Simulation summary

## matlockite-type CaFI
r2SCAN+rVV10 results
energy separation between the two highest valence bands: 0.00 eV

## cubic AgCa₂In (Fm3̄m)
r2SCAN meta-GGA results
reflectance at 450 nm: 52 %
reflectance at 550 nm: 33 %
reflectance at 633 nm: 41 %
reflectance at 650 nm: 48 %